DFT results

formula; symmetry; method; r2SCAN-calculated gap in the absence of spin-orbit effects [eV]
ScNbIr2Sb2; No. 31; DFT (r2SCAN); 0.62
Ba3MoO6; No. 14; DFT (r2SCAN); 2.56